Zr₁₁TiO₂₄ [P1]
functional: DFT-r2SCAN
largest e33 over all crystal orientations: 2.07 C m⁻²
maximum longitudinal piezoelectric coefficient d33: 7.4 pC/N
largest g33 over all crystal orientations: 32.0 mV m/N
largest shear piezoelectric strain constant: 13.1 pC/N
hydrostatic piezoelectric coefficient dh: 12.3 pC/N
highest piezoelectric coupling k² for thickness-longitudinal vibration: 5.5 %

Li₂HPO₄ [P2₁]
functional: DFT-r2SCAN
largest e33 over all crystal orientations: 0.47 C m⁻²
largest transverse piezoelectric stress coefficient e31,f of a film clamped in plane: 0.60 C m⁻²
largest ratio of the squared effective piezoelectric coefficient e31,f to the absolute permittivity: 5.2 GPa
hydrostatic piezoelectric coefficient dh: 10.3 pC/N
lowest eigenvalue of the piezoelectric strain tensor d_3jk (field along polar axis 3): -5.8 pC/N